r2SCAN+rVV10 with HSE06 band edges run on AlInP2 (100) [zincblende (110)] on InGaAs2 (112) [zincblende (110)], coincidence cell 3 (remark: not checked against measurements) finished: band offset VBM(AlInP2) − VBM(InGaAs2) = -0.85 eV, band offset CBM(AlInP2) − CBM(InGaAs2) = 0.78 eV